First-principles data

| compound | space group | method | remark | result |
|---|---|---|---|---|
| AlB2-type TiB2 | P6/mmm | PET-OMAD-S (machine-learned potential) | - | unit cell volume 25.12 Å³; number of formula units Z 1 |
| WNiCu$_2$S$_5$ | P1, triclinic | r2SCAN+rVV10 | - | unit cell volume 640.1 Å³; number of atoms in the cell 36 |
| MgSnO3 | Pna21 | HSE06 | - | unit cell volume 215.6 Å³; number of atoms in the cell 20 |
| La2RuBiO6 | Fm-3m | SevenNet-l3i5 (machine-learned potential) | - | unit cell volume 600.5 Å³; number of formula units Z 4; volume per atom 15.01 Å³ |
| AgLuOSe | P4/nmm, tetragonal | r²SCAN | - | unit cell volume (8 atoms) 142.1 Å³ |
| V8AlC4 | C2/m | r²SCAN | - | unit cell volume 290.9 Å³; number of atoms in the cell 26 |
| Au8Al | I4/mmm | GGA-PBEsol | - | unit cell volume 301.7 Å³; number of atoms in the cell 18 |
| LiKTe | P6$_3$/mmc, hexagonal | r²SCAN | - | unit cell volume (6 atoms) 187.4 Å³ |
| Al$_2$NiRu | P4/mmm, tetragonal | GGA-PBEsol | - | unit cell volume (Z = 1) 50.10 Å³ |
| CsMnFeCl6 | P312 | MACE-MPA-0 (machine-learned potential) | not the ground state | unit cell volume 294.4 Å³; number of formula units Z 1; volume per atom 32.71 Å³ |
| Cu$_3$Ge (copper germanide) | Pm$\bar{3}$m, cubic | GGA-PBE | - | unit cell volume (Z = 1) 51.74 Å³; volume per atom 12.94 Å³ |
| Ga$_2$Ag$_2$La | I4/mmm, tetragonal | GGA-PBEsol | - | unit cell volume 203.8 Å³; number of formula units Z 2 |
| rock-salt ZrC | Fm-3m | rev-vdW-DF2 | - | unit cell volume (Z = 4) 103.6 Å³ |
| MnMgSTe | Pmc2$_1$, orthorhombic | SevenNet-0 (machine-learned potential) | - | unit cell volume 218.5 Å³; number of formula units Z 2 |
| SnSi$_5$ | Imm2, orthorhombic | PET-OMAD-S (machine-learned potential) | - | unit cell volume (Z = 2) 264.4 Å³; volume per atom 22.03 Å³ |
| Zn2Ti3O8 | P4332 | r²SCAN | - | unit cell volume (52 atoms) 587.6 Å³ |
| B2 nickel monoaluminide | Pm$\bar{3}$m, cubic | LDA | - | unit cell volume 22.49 Å³; number of atoms in the cell 2 |
| Al$_4$NiPt$_2$Rh | Cmmm, orthorhombic | GGA-PBEsol | - | unit cell volume (Z = 2) 213.9 Å³ |
| LiMgAs | F-43m | MACE-MPA-0 (machine-learned potential) | - | unit cell volume 240.7 Å³; number of formula units Z 4; volume per atom 20.06 Å³ |
| Pd$_5$CuIr$_4$ | P2/m, monoclinic | GGA-PBEsol | - | unit cell volume (Z = 1) 140.6 Å³ |
| AlCuRh$_2$ | Fm$\bar{3}$m, cubic | MACE-MPA-0 (machine-learned potential) | - | unit cell volume (Z = 4) 213.7 Å³; volume per atom 13.35 Å³ |
| Pb3Te2Br2 | C2/m | GGA-PBEsol | - | unit cell volume (Z = 2) 510.2 Å³; volume per atom 36.44 Å³ |
| Ti$_5$ZrN$_6$ | P$\bar{3}$m1, trigonal | PET-OMAD-S (machine-learned potential) | - | unit cell volume 116.3 Å³; number of atoms in the cell 12; volume per atom 9.688 Å³ |
| SrCaAu2In2 | P-3m1 | PET-OMat-S (machine-learned potential) | - | unit cell volume 157.2 Å³; number of formula units Z 1; volume per atom 26.20 Å³ |